PBE0 predicts that a Si-for-Al substitution next to the Al vacancy in α-alumina (space group #167) (remark: Si_Al–v_Al(+2) can rearrange into a lower defect; the host may rearrange around Si_Al–v_Al(+2); Si_Al–v_Al can rearrange into a lower defect) has a charge-state transition level (2+/+) referenced to the VBM of 0.86 eV.

HSE predicts that the In vacancy in InGaZnO$_{4}$ (IGZO) (space group #10) (long-range-ordered alloy) has a charge-state transition level (2−/3−) referenced to the VBM of 1.45 eV and a charge-state transition level (2−/3−) under the CBM of 1.53 eV.

HSE gives the Hf vacancy next to H at an interstitial site in monoclinic hafnium oxide (space group #14) (remark: the host may rearrange around v_Hf–H_i(+1); the host may rearrange around v_Hf–H_i(0)) a charge-state transition level (+/0) referenced to the VBM of 1.13 eV and a charge-state transition level (+/0) under the CBM of 4.56 eV.

r²SCAN with HSE06 band edges gives a C-for-N substitution in Mg$_{2}$SnGeN$_{4}$ (space group #31) (site multiplicity 4, Wyckoff letter b, coordinates 0.23, 0.82, 0.11) (remark: further charges may be stable) a charge-state transition level (0/−) referenced to the VBM of 1.85 eV and a charge-state transition level (0/−) under the CBM of 0.88 eV.

HSE gives O on N's site next to O on N's site in wurtzite GaN (space group P63mc) a charge-state transition level (2+/0) referenced to the VBM of 3.11 eV and a charge-state transition level (2+/0) under the CBM of 0.09 eV.

r²SCAN+rVV10 with HSE06 band edges predicts that the Al vacancy in ZnAlSbTe (space group #160) (remark: further charges may be stable) has a charge-state transition level (+/−) referenced to the VBM of 0.52 eV, a charge-state transition level (+/−) under the CBM of 1.53 eV, a charge-state transition level (−/2−) referenced to the VBM of 0.54 eV, a charge-state transition level (−/2−) under the CBM of 1.51 eV, a charge-state transition level (2−/3−) referenced to the VBM of 1.30 eV and a charge-state transition level (2−/3−) under the CBM of 0.75 eV.

HSE gives an As-on-Al antisite in luzonite Ga$_{3}$AlAs$_{4}$ a charge-state transition level (2+/+) referenced to the VBM of 0.68 eV, a charge-state transition level (2+/+) under the CBM of 0.98 eV, a charge-state transition level (+/0) referenced to the VBM of 1.08 eV and a charge-state transition level (+/0) under the CBM of 0.58 eV.

r²SCAN with HSE06 band edges predicts that interstitial Ga in chalcopyrite AgGaSe2 (space group I-42d) (remark: further charges may be stable) has a charge-state transition level (+/0) referenced to the VBM of 1.39 eV and a charge-state transition level (+/0) under the CBM of 0.01 eV.

r²SCAN with HSE06 band edges predicts that a Pm-for-Ca substitution in Ca$_{2}$ZrO$_{4}$ (space group #55) (remark: further charges may be stable; 4f levels left out) has a charge-state transition level (+/0) referenced to the VBM of 4.84 eV and a charge-state transition level (+/0) under the CBM of 0.62 eV.

HSE predicts that interstitial O in Ba2Sc2(B2O5)(BO3)2 (space group C2/c) (remark: further charges may be stable) has a charge-state transition level (0/2−) referenced to the VBM of 2.38 eV and a charge-state transition level (0/2−) under the CBM of 2.94 eV.

HSE gives H vacancy in C4H2Cl2N4O2 (space group C2/c) (site 8f at 0.1 0.07 0.01) a charge-state transition level (+/0) referenced to the VBM of 2.07 eV, a charge-state transition level (+/0) under the CBM of 1.43 eV, a charge-state transition level (0/−) referenced to the VBM of 2.11 eV and a charge-state transition level (0/−) under the CBM of 1.39 eV.

r²SCAN with HSE06 band edges predicts that an As-on-Ge antisite in chalcopyrite magnesium germanium arsenide has a charge-state transition level (+/0) referenced to the VBM of 0.97 eV, a charge-state transition level (+/0) under the CBM of 0.54 eV, a charge-state transition level (0/−) referenced to the VBM of 1.37 eV and a charge-state transition level (0/−) under the CBM of 0.14 eV.

r²SCAN+rVV10 with HSE06 band edges gives a N-for-Se substitution in Zn$_{4}$TeSe$_{3}$ (space group #215) a charge-state transition level (0/−) referenced to the VBM of 0.10 eV and a charge-state transition level (0/−) under the CBM of 2.03 eV.

HSE gives the Sb vacancy in Ge$_{2}$Sb$_{2}$Se$_{5}$ (space group #164) a charge-state transition level (0/−) referenced to the VBM of 0.00 eV, a charge-state transition level (0/−) under the CBM of 0.46 eV, a charge-state transition level (−/2−) referenced to the VBM of 0.00 eV, a charge-state transition level (−/2−) under the CBM of 0.46 eV, a charge-state transition level (2−/3−) referenced to the VBM of 0.00 eV and a charge-state transition level (2−/3−) under the CBM of 0.46 eV.

HSE gives a Ca-on-Cu antisite in CaCuN (space group #131) (remark: further charges may be stable) a charge-state transition level (+/0) referenced to the VBM of 1.37 eV and a charge-state transition level (+/0) under the CBM of 0.01 eV.

HSE predicts that a La-on-Al antisite in La$_{4}$Al$_{2}$O$_{9}$ (space group #14) (4e site (0.15, 0.19, 0.62)) has a charge-state transition level (2+/0) referenced to the VBM of 0.97 eV, a charge-state transition level (2+/0) under the CBM of 4.75 eV, a charge-state transition level (0/−) referenced to the VBM of 5.05 eV, a charge-state transition level (0/−) under the CBM of 0.66 eV, a charge-state transition level (−/2−) referenced to the VBM of 5.47 eV and a charge-state transition level (−/2−) under the CBM of 0.25 eV.

HSE predicts that H at an interstitial site in Ag$_{2}$HgSiS$_{4}$ (space group #31) has a charge-state transition level (+/−) referenced to the VBM of 1.52 eV and a charge-state transition level (+/−) under the CBM of 0.14 eV.

r²SCAN+rVV10 with HSE06 band edges gives the C vacancy in C$_{7}$H$_{10}$N$_{2}$ (space group #14) (4e site (0.24, 0.66, 0.52)) (remark: further charges may be stable; From another starting structure this defect rearranged the whole cell, so a lower form exists, its energies are upper limits, and its levels may be wrong) a charge-state transition level (+/0) referenced to the VBM of 0.35 eV and a charge-state transition level (+/0) under the CBM of 3.95 eV.

r²SCAN+rVV10 with HSE06 band edges predicts that a Br-for-Se substitution in cristobalite-like germanium diselenide (space group #122) (remark: further charges may be stable) has a charge-state transition level (+/−) referenced to the VBM of 1.33 eV and a charge-state transition level (+/−) under the CBM of 1.04 eV.

DD-RSH-CAM predicts that Pd on Al's site in wurtzite AlN (space group P63mc) has a charge-state transition level (2+/+) referenced to the VBM of 0.53 eV, a charge-state transition level (2+/+) under the CBM of 5.94 eV, a charge-state transition level (+/0) referenced to the VBM of 1.46 eV, a charge-state transition level (+/0) under the CBM of 5.01 eV, a charge-state transition level (0/−) referenced to the VBM of 3.02 eV and a charge-state transition level (0/−) under the CBM of 3.45 eV.

r²SCAN with HSE06 band edges gives a native F interstitial in Li$_{2}$B$_{6}$O$_{9}$F$_{2}$ (space group #9) a charge-state transition level (0/−) referenced to the VBM of 2.08 eV and a charge-state transition level (0/−) under the CBM of 6.04 eV.

HSE gives a native Ta interstitial in sulvanite-type copper tantalum sulfide a charge-state transition level (0/−) referenced to the VBM of 2.77 eV and a charge-state transition level (0/−) under the CBM of 0.15 eV.

r²SCAN with HSE06 band edges predicts that a native La interstitial in pyrochlore-type lanthanum zirconate (remark: further charges may be stable) has a charge-state transition level (3+/+) referenced to the VBM of 4.32 eV and a charge-state transition level (3+/+) under the CBM of 1.29 eV.

HSE predicts that a Li-for-Cd substitution in MgCdTe$_{2}$ (space group #156) (remark: further charges may be stable) has a charge-state transition level (+/−) referenced to the VBM of 0.22 eV and a charge-state transition level (+/−) under the CBM of 2.00 eV.